{"formula": "amorphous In₀.₆₈Ga₀.₂₅Al₀.₀₇O₁.₅", "xc": "r²SCAN", "remark": "a learned potential made the glass", "static dielectric constant": 14.946}
{"formula": "amorphous Zr₀.₅₃Ti₀.₄₇O₂", "xc": "r²SCAN", "remark": "a learned potential made the glass", "static dielectric constant": 26.3}
{"formula": "amorphous Hf₀.₇₁Ti₀.₂₉O₂", "xc": "r²SCAN", "remark": "a learned potential made the glass", "static dielectric constant": 21.422}
{"formula": "amorphous In₀.₆₂Zn₀.₂₄Al₀.₁₄O₁.₃₈", "xc": "r²SCAN", "remark": "a learned potential made the glass", "static dielectric constant": 14.624}
{"formula": "melt-quenched amorphous Ta2O5–Y2O3–Al2O3 (66 mol% Ta2O5, 21 mol% Y2O3, 13 mol% Al2O3)", "xc": "r²SCAN", "remark": "a learned potential made the glass", "static dielectric constant": 17.516}
{"formula": "amorphous As₂₄Sb₇Se₆₉", "xc": "r²SCAN", "remark": "a learned potential made the glass", "static dielectric constant": 13.8}
{"formula": "amorphous Al54Hf25Si21 oxide", "xc": "r²SCAN", "remark": "a learned potential made the glass", "static dielectric constant": 9.262}
{"formula": "amorphous Ge25Si9Se50Te16", "xc": "r²SCAN", "remark": "a learned potential made the glass", "static dielectric constant": 10.676}
{"formula": "amorphous Ta₀.₆₈Zr₀.₃₂O₂.₃₄", "xc": "r²SCAN", "remark": "a learned potential made the glass", "static dielectric constant": 19.951}
{"formula": "amorphous As₃₆S₃₃Se₃₁", "xc": "r²SCAN", "remark": "a learned potential made the glass", "static dielectric constant": 10.054}
{"formula": "amorphous Ti₀.₅₉Ta₀.₄₁O₂.₂₀₅", "xc": "r²SCAN", "remark": "a learned potential made the glass", "static dielectric constant": 24.038}
{"formula": "amorphous O₈Si₉₂ (mass density 2.261 g cm⁻³)", "xc": "r²SCAN", "remark": "a learned potential made the glass", "static dielectric constant": 13.882}
{"formula": "amorphous Ta57Hf29Al14 oxide", "xc": "r²SCAN", "remark": "a learned potential made the glass", "static dielectric constant": 16.144}
{"formula": "amorphous Si₀.₅₄B₀.₄Li₀.₀₆O₁.₇₁", "xc": "r²SCAN", "remark": "a learned potential made the glass", "static dielectric constant": 3.991}
{"formula": "amorphous Ge₁₆Se₈₄", "xc": "r²SCAN", "remark": "a learned potential made the glass", "static dielectric constant": 8.010}
{"formula": "amorphous H₀.₃₇B₀.₃₆Si₀.₂₇ (mass density 2.069 g cm⁻³)", "xc": "r²SCAN", "remark": "a learned potential made the glass", "static dielectric constant": 12.717}
{"formula": "amorphous Si₀.₅₂Ge₀.₃₄Al₀.₁₄O₁.₉₃", "xc": "r²SCAN", "remark": "a learned potential made the glass", "static dielectric constant": 4.986}
{"formula": "amorphous Sn₀.₃₈Zn₀.₃₇Ga₀.₂₅O₁.₅₀₅", "xc": "r²SCAN", "remark": "a learned potential made the glass", "static dielectric constant": 15.633}
{"formula": "amorphous Hf₀.₅₂Zr₀.₃₁Si₀.₁₇O₂", "xc": "r²SCAN", "remark": "a learned potential made the glass", "static dielectric constant": 17.044}
{"formula": "amorphous Hf₀.₈₃Ta₀.₁₇O₂.₀₈₅", "xc": "r²SCAN", "remark": "a learned potential made the glass", "static dielectric constant": 18.392}
{"formula": "amorphous In₀.₃₉Zn₀.₃₂Sn₀.₂₉O₁.₄₈₅", "xc": "r²SCAN", "remark": "a learned potential made the glass", "static dielectric constant": 15.765}
{"formula": "amorphous Sn₀.₅₅In₀.₃₉W₀.₀₆O₁.₈₆₅", "xc": "r²SCAN", "remark": "a learned potential made the glass", "static dielectric constant": 14.6}
{"formula": "amorphous Ta₀.₇₄Zr₀.₂₁Si₀.₀₅O₂.₃₇", "xc": "r²SCAN", "remark": "a learned potential made the glass", "static dielectric constant": 17.122}
{"formula": "amorphous Zn₀.₅₆Mg₀.₂Sn₀.₁₆Ga₀.₀₈O₁.₂", "xc": "r²SCAN", "remark": "a learned potential made the glass", "static dielectric constant": 12.576}